Simulation summary

At the RPBE level, the Mn5GaN2(010) surface (space group Cmmm) (slab: large) shows a RPBE ΔE_ads(*H) of -0.13 eV, a RPBE ΔE_ads(*N) of -0.42 eV and a RPBE adsorption energy difference E_ads(H) − E_ads(N) of 0.29 eV.
At the RPBE level, the ZrHg2(001) surface (space group I4/mmm) shows a RPBE ΔE_ads(*H) of 0.35 eV.
At the RPBE level, the L21 Cu2ZrAl(110) surface shows a RPBE ΔE_ads(*H) of -0.851 eV, a CO adsorption energy (RPBE) of -1.87 eV and a difference in adsorption energy (H minus CO) calculated with the RPBE functional of 1.02 eV.
According to RPBE, the LiWRu2(110) surface (space group Fm-3m) has a RPBE ΔE_ads(*H) of -0.95 eV, a CO adsorption energy (RPBE) of -2.216 eV and a difference in adsorption energy (H minus CO) calculated with the RPBE functional of 1.27 eV.